{"formula": "LaIn3", "sg": "Pm-3m", "case": "(100) surface, ending in LaIn over 2 In and, on the other side, ending in 2 In over LaIn", "xc": "DFT-r2SCAN", "average surface energy [J/m²]": 0.81, "mean direction-averaged surface stress (tensile positive) [N/m]": 1.4}
{"formula": "La3ZnO", "sg": "Imma", "case": "(110) surface, ending in La over LaZn and, on the other side, ending in O over La", "xc": "r2SCAN+rVV10", "average surface energy [J/m²]": 1.10, "mean direction-averaged surface stress (tensile positive) [N/m]": 0.5}
{"formula": "hexagonal BaVSe3", "sg": "P63/mmc", "case": "(20-21) surface, ending in Se (out of BaSe3) over BaSe (out of BaSe3) and V and, on the other side, ending in 2 Se (out of BaSe3) over V, BaSe2 (out of BaSe3) and V", "xc": "DFT-r2SCAN", "average surface energy [J/m²]": 0.25, "mean direction-averaged surface stress (tensile positive) [N/m]": 0.5}
{"formula": "La3ZnN", "sg": "R-3c", "case": "(10-11) surface, ending in La over LaZn and, on the other side, ending in N over La", "xc": "r2SCAN+rVV10", "average surface energy [J/m²]": 1.24, "mean direction-averaged surface stress (tensile positive) [N/m]": 0.9}
{"formula": "Bi6MgNb3O18", "sg": "P1", "case": "(100) surface, ending in O over Bi and, on the other side, ending in O over O, Bi and MgO2", "xc": "DFT-r2SCAN", "average surface energy [J/m²]": 0.86, "mean direction-averaged surface stress (tensile positive) [N/m]": -0.3}
{"formula": "LaIrGe(001) surface", "sg": "I4_1md", "case": "terminated by half a plane of La over Ge and, on the other side, terminated by half a plane of La over Ir", "xc": "DFT-r2SCAN", "average surface energy [J/m²]": 1.49, "mean direction-averaged surface stress (tensile positive) [N/m]": 0.8}
{"formula": "TiCuB(010) surface", "sg": "Cmcm", "case": "terminated by Cu over Cu and, on the other side, terminated by Ti over B", "xc": "DFT-r2SCAN", "average surface energy [J/m²]": 2.20, "mean direction-averaged surface stress (tensile positive) [N/m]": 1.5}
{"formula": "NiPt3", "sg": "Cmmm", "case": "(010) surface, ending in 2 Pt over NiPt and, on the other side, ending in NiPt over 2 Pt", "xc": "DFT-r2SCAN", "average surface energy [J/m²]": 2.18, "mean direction-averaged surface stress (tensile positive) [N/m]": 2.3}
{"formula": "Ba5Sr4(101) surface", "sg": "I4/mmm", "case": "terminated by BaSr2 over Ba2Sr and, on the other side, terminated by Ba2Sr over Ba2Sr", "xc": "DFT-r2SCAN", "average surface energy [J/m²]": 0.35, "mean direction-averaged surface stress (tensile positive) [N/m]": 0.3}
{"formula": "Zr2SbP(10-11) surface", "sg": "P6_3/mmc", "case": "terminated by Zr over P and, on the other side, terminated by Sb over Zr and P", "xc": "DFT-r2SCAN", "average surface energy [J/m²]": 1.44, "mean direction-averaged surface stress (tensile positive) [N/m]": 0.8}
{"formula": "Ba2Nb5O9(101) surface", "sg": "P4/mmm", "case": "terminated by half a plane of O over Nb2O2, 2 O and BaNbO and, on the other side, terminated by half a plane of O over BaNbO, NbO, BaNbO, 2 O and Nb2O2", "xc": "DFT-r2SCAN", "average surface energy [J/m²]": 1.61, "mean direction-averaged surface stress (tensile positive) [N/m]": 1.4}